| Crystal | Symmetry | Functional | Result |
|---|---|---|---|
| Mn<sub>2</sub>SO<sub>4</sub>F<sub>2</sub> | C2/c, no. 15 | PBE+U | unit cell volume (Z = 4) 400.3 Å³ |
| Zn<sub>5</sub>Ca | P6/mmm, no. 191 | PET-OMat-S (machine-learned potential) | unit cell volume 107.3 Å³; number of formula units Z 1 |
| SnSi3Ge6 | Cm | r2SCAN+rVV10 | unit cell volume (20 atoms) 456.1 Å³; volume per atom 22.81 Å³ |
| Hf<sub>2</sub>ZnN<sub>3</sub>I | P4/mmm, no. 123 | PW91 | unit cell volume (Z = 1) 107.0 Å³ |
| Mg<sub>2</sub>SrH<sub>6</sub> | P-31m, no. 162 | HSE06 | unit cell volume 117.1 Å³; number of atoms in the cell 9; volume per atom 13.01 Å³ |
| Y3Ge6N11 | P4bm | PET-OMAD-S+D3(BJ) (machine-learned potential) | unit cell volume (40 atoms) 509.0 Å³ |
| Al<sub>3</sub>GaIn<sub>3</sub>P<sub>7</sub> | R3m, no. 160 | MACE-MPA-0 (machine-learned potential) | unit cell volume (hexagonal axes, Z = 3) 973.6 Å³ |
| AlGa<sub>2</sub>As<sub>3</sub> | P-4m2, no. 115 | GFN1-xTB (tight binding) | unit cell volume 278.5 Å³; number of atoms in the cell 12 |